Computed values

Compound	Space group	Method	Calculated Eg (direct) [eV]	Calculated Eg^SOC [eV]
MgGa2Te2	I41/amd	HSE06 hybrid DFT	0.34	0.29